DFT results

[r²SCAN] Ba2Sr2Hg3Ga (Pmm2), 1 + 1 superlattice: average bond length from Ba to its 7 closest atoms = 3.499 angstrom